Computed values

SevenNet-l3i5 (machine-learned potential) gives LiAuTe2 (P3m1) a cell volume V (4 atoms) of 111.1 Å³.
r2SCAN+rVV10 predicts that Zr3Te2S4 (P-3m1) has a volume of the conventional unit cell of 227.1 Å³ and a number of atoms in the cell of 9.